Simulation summary

- Rb2ZrBr6 (space group Fm-3m): rev-vdW-DF2 unit cell volume (36 atoms) 1215 Å³, volume per atom 33.74 Å³
- Fe4ZrN5 (space group R3m): DFT-r2SCAN unit cell volume (hexagonal axes) 345.0 Å³, number of formula units Z 3, volume per atom 11.50 Å³
- telluropalladinite (Pd9Te4): DFT-r2SCAN unit cell volume (52 atoms) 947.4 Å³
- TiIrO4 (space group P2_1/c): DFT-r2SCAN unit cell volume (24 atoms) 253.0 Å³, volume per atom 10.54 Å³
- NaAu2 (space group P6_3/mmc): PET-MAD-S 1.6 (machine-learned potential) unit cell volume (Z = 4) 244.7 Å³
- TlHSe (space group P-1): SevenNet-l3i5+D3(BJ) (machine-learned potential) unit cell volume (6 atoms) 152.9 Å³
- K3AuZn2As3 (space group P-62m): DFT-PBE unit cell volume 252.0 Å³, number of formula units Z 1, volume per atom 28.00 Å³
- MgPbSe2 (space group R-3m): DFT-PBE unit cell volume (hexagonal axes) 304.1 Å³, number of formula units Z 3
- PrGdZn2As2O2 (space group P4mm): DFT-r2SCAN unit cell volume 145.4 Å³, number of atoms in the cell 8
- Cs4Ru(CN)6 (space group C2/m): r2SCAN+rVV10 unit cell volume 831.3 Å³, number of atoms in the cell 34
- Pd5Pt (space group P-62m): DFT-HSE06 unit cell volume (6 atoms) 89.94 Å³, volume per atom 14.99 Å³
- CsKNaP (space group P-3m1): PET-OMat-S (machine-learned potential) (remark: doubtful: it relaxed to a cell whose proportions differ from the given one's by over 8%) unit cell volume 312.9 Å³, number of formula units Z 2
- K2NaSbSe4 (space group I-42m): r2SCAN+rVV10 unit cell volume 465.3 Å³, number of formula units Z 2, volume per atom 29.08 Å³
- LaAuSb2 (space group P4/nmm): r2SCAN+rVV10 unit cell volume 208.5 Å³, number of formula units Z 2
- LuCuO2 (space group R-3m): r2SCAN+rVV10 unit cell volume (hexagonal axes) 171.8 Å³, number of atoms in the cell 12
- Ga4As2PSb (space group I-4): GFN1-xTB (tight binding) unit cell volume 395.9 Å³, number of formula units Z 2, volume per atom 24.75 Å³